Calculated properties

We ran DFT (r2SCAN) on Cs$_{4}$ZnP$_{2}$ (R-3m) ((0001) in-plane biaxial strain of +0.8%) and found that its lattice strain Δd/d$_{0}$ of the (0001) planes is -0.316 %. We ran DFT (r2SCAN) on Zr$_{3}$RhIr$_{2}$Zn$_{3}$ (P-62m) and found that its density of states at the Fermi level is 0.84 per eV per atom. We ran r2SCAN + SOC on MnCo2Zn (P4/mmm) and found that its Co orbital moment for magnetization along the c axis is 0.031 Bohr magnetons and its Co orbital magnetic moment (spin quantization axis along a) is 0.041 Bohr magnetons. When a neutral Ce vacancy in CeHf3O8 (P-1) (Ce-rich) is calculated with DFT (r2SCAN), the ΔM$_{net}$ is 0.0 Bohr magnetons. We ran r2SCAN+U on LiCuSbO$_{4}$ (Imma) and found that its ΔE$_{hull}$ is 26 meV atom⁻¹, its D$_{calc}$ is 5.34 g cm⁻³ and its energy of formation including the spin-orbit interaction is -1.588 eV atom⁻¹. When conduction electrons in trirutile-type Al$_{2}$TeO$_{6}$ is calculated with r2SCAN + SOC, the maximum S²σ/τ at room temperature is 2.7 ×10¹⁰ W/(m K² s), the maximum S²σ/τ at 600 K is 7.2 ×10¹⁰ W/(m K² s) and the maximum S²σ/τ at 900 K is 12 ×10¹⁰ W/(m K² s). When Ce$_{2}$NiO$_{2}$Se$_{2}$ (P-4m2) is calculated with DFT (r2SCAN), the Ce 5d orbital occupancy per atom is 1.4, the E$_{F}$-referenced center of mass of the occupied Ce 5d partial DOS is -4.26 eV, the Ce 4f orbital occupancy per atom is 1.1, the E$_{F}$-referenced center of mass of the occupied Ce 4f partial DOS is -1.12 eV, the Ni 3d orbital occupancy per atom is 8.8 and the E$_{F}$-referenced center of mass of the occupied Ni 3d partial DOS is -1.88 eV. When the (001) surface of NbIBr3 (Immm) is calculated with r2SCAN+rVV10, the surface formation energy is 0.15 J/m2.